Calculated properties

* NbV5In2 (I4/mmm): DFT-LDA volume per atom 15.1 Å³ per atom
* TiCu3 (Pmmn), -2% uniaxial strain along [010]: r2SCAN+D3(BJ)-ATM electronic density of states near the Fermi level (within about 0.2 eV) 0.618 states/eV per atom, ΔE vs. the undeformed cell 2.313 meV/atom, σ (uniaxial, tension positive) -3.109 GPa
* KFe4F13 (I-4, tetragonal): PBE+U largest atomic spin magnetic moment 4.400 Bohr magnetons
* Ti10CoAs5 (I422, tetragonal): r2SCAN meta-GGA total magnetic moment per atom 0.00 μ_B/atom
* Ba3Pd3Cu (C2/m, monoclinic): r2SCAN meta-GGA distance between the nearest palladium and copper atoms 2.54 Å, dNN(Pd–Pd) 2.86 Å, distance between the nearest barium and palladium atoms 3.04 Å
* Sc2SeS2 (Immm): r2SCAN meta-GGA a-axis CTE at 300 K 10.1 ppm/K, b-axis CTE at 300 K 6.5 ppm/K, linear thermal expansion coefficient along the c axis at 300 K 12.3 ppm/K
* BaCdS2 (Pnma, orthorhombic): r2SCAN+rVV10 theoretical direct band gap 2.11 eV
* Pm-3m YPd3(110) on P63/mmc CaIn2P2(10-10): r2SCAN+rVV10 with HSE06 band edges (remark: this method failed a lab check: a barrier's change between two metals on one substrate) n-SBH 1.24 eV, p-SBH -0.10 eV